DFT results

DFT (PBEsol) predicts that Ti2CuAl3 (P3m1, trigonal) has a unit cell volume of 93.10 Å³ and a number of atoms in the cell of 6.